First-principles data

Within EAM (force field), δ-Al3Ni2 (space group P-3m1, trigonal) is found to have a unit cell volume of 67.15 Å³, a number of atoms in the cell of 5 and a volume per atom of 13.43 Å³. hexagonal Ca3Ag3As2P (space group P-62m, hexagonal) was studied in SevenNet-0 (machine-learned potential), where its unit cell volume (Z = 1) equals 191.6 Å³ and its volume per atom equals 21.29 Å³. Within r²SCAN, orthorhombic AgInTe2 (space group Amm2, orthorhombic) is found to have a unit cell volume of 1097 Å³ and a number of formula units Z of 8. Within HSE06, CdHgS2 (space group I-42d) is found to have a unit cell volume of 411.6 Å³ and a number of atoms in the cell of 16. Within r²SCAN, hexagonal Nb5P6 (space group P63/mcm, hexagonal) is found to have a unit cell volume (22 atoms) of 374.3 Å³. orthorhombic Pd5Bi (space group Cmme, orthorhombic) was studied in PBEsol, where its unit cell volume equals 383.6 Å³, its number of formula units Z equals 4 and its volume per atom equals 15.98 Å³. Within r²SCAN+D3(BJ), monoclinic HfSnSeS3 (space group C2/m, monoclinic) is found to have a unit cell volume (Z = 4) of 570.2 Å³ and a volume per atom of 23.76 Å³. Within SevenNet-0 (machine-learned potential), AuCu3-type LuPd3 is found to have a cell volume (4 atoms) of 68.31 Å³. Within r²SCAN+rVV10, monoclinic NbBr4 (space group Cc, monoclinic) is found to have a volume of the conventional unit cell of 1127 Å³ and a number of formula units Z of 8. Within LDA, full-Heusler Ni2HfSn (space group Fm-3m) is found to have a unit cell volume (Z = 4) of 231.0 Å³. rhombohedral AcBiFe2O6 (space group R3, rhombohedral) was studied in r²SCAN+rVV10, where its volume of the unit cell (hexagonal axes, Z = 3) equals 372.6 Å³ and its volume per atom equals 12.42 Å³. Within r²SCAN, tetragonal Pt2Ge (space group I4/mmm, tetragonal) is found to have a conventional cell volume of 99.66 Å³ and a number of formula units Z of 2. Within PBEsol, rhombohedral NbSiC2 (space group R3m, rhombohedral) is found to have a unit-cell volume (hexagonal axes, 12 atoms) of 145.5 Å³. cubic KCs2P (space group Fm-3m, cubic) was studied in HSE06, where its cell volume V (Z = 4) equals 629.0 Å³ and its volume per atom equals 39.31 Å³. tetragonal Pb26BeS27 (space group I4/mmm, tetragonal) was studied in r²SCAN+rVV10, where its volume of the conventional unit cell equals 2794 Å³, its number of atoms in the cell equals 108 and its volume per atom equals 25.87 Å³. tetragonal CdZn3SeTe3 (space group P4/mmm, tetragonal) was studied in PW91, where its cell volume V equals 195.5 Å³, its number of atoms in the cell equals 8 and its volume per atom equals 24.44 Å³.